GaCu$_2$ScO$_4$ (P$\bar{3}$m1), biaxial ε$_∥$ = +0.75%, (0001) plane by PBEsol -> cell volume per atom 11.9 Å³/atom
Nb$_2$O$_2$IBr$_3$ (P1), +1% axial strain in the [010] direction by r2SCAN+D3(BJ) -> minimum optical phonon frequency ω$_{min}$ at the Γ point (imaginary modes negative) 63.51 cm⁻¹
Ga$_4$Sr$_3$O$_9$ (P$\bar{1}$) by HSE06 -> calculated minimum direct energy gap 4.70 eV
ZnCeLiAs$_2$ (P3m1) by r2SCAN -> mean Li Bader volume 3.5 Å3, mean Ce Bader volume 21.6 Å3, mean Zn Bader volume 16.9 Å3, mean As Bader volume 33.2 Å3
In$_2$AuSe (Cmc2$_1$) by r2SCAN+rVV10 -> imaginary part of the interband dielectric function at 3 eV 10, imaginary part of the interband dielectric function at 5 eV 6.0
Ag$_4$CaP$_2$ (Cmmm) by PBEsol (remark: without LO-TO splitting) -> highest Γ-point phonon frequency 399 cm⁻¹
In$_4$La$_5$Ge (P4/mmm) by r2SCAN -> mean net atomic charge of La from Bader analysis 1.21 e, mean net atomic charge of In from Bader analysis -1.13 e, mean net atomic charge of Ge from Bader analysis -1.50 e
ZnS(110) [F$\bar{4}$3m]/CuGaSe$_2$(110) [I$\bar{4}$2d] heterointerface by r2SCAN+rVV10 with dielectric-dependent hybrid r2SCAN band edges (remark: this method missed its lab check) -> conduction band lineup (film measured from the substrate) 1.03 eV